Calculations on KLiMnCl6 (P312) with r2SCAN yield a net magnetization of 0.3 μB per atom.
Calculations on the N_Se defect in 2H-molybdenum diselenide (under the most favorable growth conditions for the defect) with r2SCAN+rVV10 with HSE06 band edges (remark: The perfect crystal gains by a distortion that a defect or a carrier set off in another calculation, so it is probably unstable at 0 K, and these numbers are for the undistorted form) yield an E_form at the VBM (q = 0) of 1.54 eV and an E_form at the VBM (q = -1) of 1.93 eV.
With HSE06, we obtain for IrK₂Br₂Cl₄ (I4/mmm) a computed minimum vertical gap between the valence and conduction bands of 1.20 eV.
With r2SCAN, we obtain for Al₂CoPt₂ (I4/mmm) (using the Ru₂CoAl₂ cell parameters) a DOS near E_F (about ±0.2 eV) of 0.506 states/eV per atom, a spin polarization near the Fermi level of -45.21 % and a largest atomic spin magnetic moment of 1.967 μ_B.